Computed values

compound	symmetry	method	unit-cell volume [Å³]	number of formula units Z
HfZr3O8	P-4m2	PW91	136.5	1